compound	symmetry	case	method	remark	result
a-Ge50Te15S35 (at.%)	-	-	r²SCAN+rVV10	a learned potential made the glass	clamped-ion relative permittivity 12.9; static dielectric constant 27.7
VSn2 on 6H-SiC(0001)	-	-	r²SCAN with HSE06 band edges	this method failed its lab check	φBn 1.01 eV; φBp 1.89 eV
Cu6Y2Sr2Ba2O13	Fmm2	-	r²SCAN+U	-	mean atoms-in-molecules (AIM) charge on Ba 1.55 e; mean atoms-in-molecules (AIM) charge on Sr 1.61 e; mean atoms-in-molecules (AIM) charge on Y 2.24 e; mean atoms-in-molecules (AIM) charge on Cu 1.02 e; mean atoms-in-molecules (AIM) charge on O -1.30 e
Sn3As2SeS5	P1	-	GGA-PBEsol	-	lowest Γ-point phonon frequency excluding acoustic modes (imaginary reported as negative) 37.02 cm^-1
BeGeN2	I-42d	substitutional dysprosium impurity at the germanium site	r²SCAN with HSE06 band edges	further charges may be stable; 4f levels left out	(0/1−) acceptor level above the valence band 1.13 eV; (0/1−) acceptor level below the conduction band 3.33 eV
AgLi2NaI4	I-42m	-3% uniaxial strain along [110]	r²SCAN	-	lowest Γ-point phonon frequency excluding acoustic modes (imaginary reported as negative) 32.81 cm^-1; orientationally averaged electronic relative permittivity εr,∞ 3.209; directionally averaged long-wavelength refractive index 1.791
Zn5SrTe6	C2/m	-	r²SCAN	-	average electron effective mass 0.44 m₀
InLa3	P63/mmc	-	r²SCAN	-	density of states at the Fermi energy 1.10 per eV per atom